Computed values

r2SCAN+rVV10 with HSE06 band edges run on PbFCl-type NdOCl(001) covered by fcc Cu(100) (remark: this method failed a lab check: a barrier's change between two metals on one substrate; 4f levels left out) finished: n-type barrier height = 2.03 eV, p-type barrier height = 3.91 eV
r2SCAN+rVV10 with HSE06 band edges run on tetragonal BaO2(001) covered by tetragonal ZrH2(112) (remark: this method failed a lab check: a barrier's change between two metals on one substrate) finished: n-type barrier height = 2.95 eV, p-type barrier height = 0.91 eV
r2SCAN+rVV10 with HSE06 band edges run on trigonal CdAs2O6(10-12) covered by cubic TiW(100) [bcc (100)] (remark: this method failed a lab check: a barrier's change between two metals on one substrate) finished: n-type barrier height = 0.23 eV, p-type barrier height = 3.99 eV
r2SCAN+rVV10 with HSE06 band edges run on orthorhombic RbO(011) covered by TiSi2(021) (Cmcm) (remark: this method failed a lab check: a barrier's change between two metals on one substrate) finished: n-type barrier height = 2.66 eV, p-type barrier height = 0.83 eV
r2SCAN+rVV10 with HSE06 band edges run on cubic SiC2N4(100) covered by tetragonal TaTe4(100) (remark: this method failed a lab check: a barrier's change between two metals on one substrate) finished: n-type barrier height = 3.89 eV, p-type barrier height = 1.68 eV
r2SCAN with hybrid band edges run on amorphous AlNdO3 in contact with GaN (remark: a learned potential made the glass; this method failed a lab check: barrier for electrons; 4f levels left out) finished: conduction band offset Ec(AlNdO3) − Ec(GaN) = 2.08 eV
r2SCAN+rVV10 with HSE06 band edges run on Bi(0001)–BeAl2O4(101) interface finished: n-type barrier height = 4.73 eV
r2SCAN with HSE06 band edges run on diamond(111)/In interface (remark: this method failed its lab check) finished: n-type barrier height = 4.06 eV, p-type barrier height = 1.23 eV [experimental value: In on C (diamond): Schottky barrier for holes 0.81 eV ((001) face, hydrogen-terminated surface, I-V)]